Simulation summary

PBEsol ΔSCF gives Ca2(PF6)2ClF in No. 2 a Stokes shift of the Ce³⁺ emission of 0.14 eV.